DFT results

compound	symmetry	theory	vibrational entropy S_vib at T = 50 K [J/(mol K)]	vibrational entropy S_vib at T = 100 K [J/(mol K)]	vibrational entropy S_vib at T = 200 K [J/(mol K)]	vibrational entropy S_vib at T = 298 K [J/(mol K)]	vibrational entropy S_vib at T = 600 K [J/(mol K)]	vibrational entropy S_vib at T = 1000 K [J/(mol K)]
ScYSi2O7	C2	r²SCAN	8	35	106	170	321	450